Computed values

InAl<sub>3</sub>BP<sub>5</sub> [Cm, No. 8] / r2SCAN / formation energy per atom -0.47 eV/atom
MgZnO2 [I41/amd] / r2SCAN / formation energy per atom -2.30 eV/atom
CrZn<sub>3</sub>HgCl<sub>8</sub> [C2, No. 5] / r2SCAN+U / formation energy per atom -1.21 eV/atom
CrMnKSe<sub>2</sub> [P3m1, No. 156] / r2SCAN / formation energy per atom -0.93 eV/atom